Simulation summary

Compound; Symmetry; System; Method; Computed band gap [eV]
F6 Rb1 V1; #148; -; r2SCAN+rVV10; 3.68
Ag1 F6 Pb2 Tl1; #156; -; DFT-HSE06; 4.42
calcite-type ScBO3; #167; -; GW (G₀W₀@PBEsol); 7.07
Pt1 Si2 Ti1; #26; (010) slab, d_slab = 14.0 Å; DFT (LDA); 0.00